First-principles data

tetragonal BiGaO2S [P4mm, no. 99] was studied in r2SCAN+SOC, where its intrinsic carrier density at 900 K equals 2e+15 cm⁻³.
Within r2SCAN+SOC, orthorhombic AuRbTe [Pmma, no. 51] (remark: The undoped crystal's own electrons and holes change the coefficient by 10 μV/K or more up to 10¹⁸ per cm³ at 900 K, and the second set's often at heavier doping and lower temperature too. Those values hang on the gap, and on giving electrons and holes the same relaxation time. r2SCAN usually makes a gap too narrow. HSE06 gives these bands a gap of 1.40 eV) is found to have an intrinsic carrier density at 600 K of 1.7e+15 cm⁻³ and an intrinsic carrier density at 900 K of 1e+17 cm⁻³.
InAsSe3 [Cmc21] was studied in HSE06+SOC, where its intrinsic carrier density at 600 K equals 5.9e+14 cm⁻³ and its intrinsic carrier density at 900 K equals 6.1e+16 cm⁻³.
triclinic CaP3 (calcium triphosphide) [P-1, no. 2] was studied in HSE06+SOC, where its intrinsic carrier density at 300 K equals 8.2e+15 cm⁻³, its intrinsic carrier density at 600 K equals 6.4e+17 cm⁻³ and its intrinsic carrier density at 900 K equals 3.8e+18 cm⁻³.
Ba2SrBN3 [P4/mmm] was studied in HSE06+SOC, where its intrinsic carrier density at 900 K equals 1.8e+15 cm⁻³.
alpha-tungsten disilicide was studied in HSE06+SOC, where its intrinsic carrier density at 300 K equals 7.8e+20 cm⁻³, its intrinsic carrier density at 600 K equals 7.9e+20 cm⁻³ and its intrinsic carrier density at 900 K equals 8.1e+20 cm⁻³.
Ca6AlN5 [P63/mcm] was studied in r2SCAN+SOC (remark: The undoped crystal's own electrons and holes change the coefficient by 10 μV/K or more up to 10¹⁹ per cm³ at 900 K, and the second set's often at heavier doping and lower temperature too. Those values, of which some even have their sign reversed, hang on the gap, and on giving electrons and holes the same relaxation time. r2SCAN usually makes a gap too narrow), where its intrinsic carrier density at 600 K equals 1.4e+16 cm⁻³ and its intrinsic carrier density at 900 K equals 6.2e+17 cm⁻³.
PrCuPb [P63/mmc] was studied in r2SCAN+SOC (remark: The undoped crystal's own electrons and holes change the coefficient by 10 μV/K or more up to 10²¹ per cm³ at 300 K, up to 10²¹ at 600 K and up to 10²¹ at 900 K, and the second set's often at heavier doping and lower temperature too. Those values, of which some even have their sign reversed, hang on the overlap, and on giving electrons and holes the same relaxation time. r2SCAN can close a real gap. In the DFT code and without spin-orbit coupling, HSE06 gives these bands no gap), where its intrinsic carrier density at 300 K equals 8.2e+20 cm⁻³, its intrinsic carrier density at 600 K equals 8.8e+20 cm⁻³ and its intrinsic carrier density at 900 K equals 1e+21 cm⁻³.
Within HSE06+SOC, trigonal Al2H2Sr [P-3m1, no. 164] is found to have an intrinsic carrier density at 300 K of 7.9e+19 cm⁻³, an intrinsic carrier density at 600 K of 9.5e+19 cm⁻³ and an intrinsic carrier density at 900 K of 1.2e+20 cm⁻³.
Within r2SCAN+SOC, Ca2MgBiN [P4/mmm] (remark: The undoped crystal's own electrons and holes change the coefficient by 10 μV/K or more up to 10²⁰ per cm³ at 300 K, up to 10²⁰ at 600 K and up to 10²⁰ at 900 K, and the second set's often at heavier doping and lower temperature too. Those values hang on the overlap, and on giving electrons and holes the same relaxation time. r2SCAN can close a real gap. HSE06 gives these bands no gap) is found to have an intrinsic carrier density at 300 K of 1.8e+19 cm⁻³, an intrinsic carrier density at 600 K of 2.9e+19 cm⁻³ and an intrinsic carrier density at 900 K of 4.7e+19 cm⁻³.
Within HSE06+SOC, orthorhombic Ag2CdS2Se2Sn [Fmm2, no. 42] is found to have an intrinsic carrier density at 600 K of 2.6e+15 cm⁻³ and an intrinsic carrier density at 900 K of 1.1e+17 cm⁻³.
Within r2SCAN+SOC, monoclinic BaCu7K3S6 [C2/m, no. 12] (remark: The undoped crystal's own electrons and holes change the coefficient by 10 μV/K or more up to 10¹⁸ per cm³ at 300 K, up to 10¹⁹ at 600 K and up to 10²⁰ at 900 K, and the second set's often at heavier doping and lower temperature too. Those values, of which some even have their sign reversed, hang on the gap, and on giving electrons and holes the same relaxation time. r2SCAN usually makes a gap too narrow. HSE06 gives these bands a gap of 1.12 eV) is found to have an intrinsic carrier density at 300 K of 7.4e+16 cm⁻³, an intrinsic carrier density at 600 K of 4.6e+18 cm⁻³ and an intrinsic carrier density at 900 K of 2.3e+19 cm⁻³.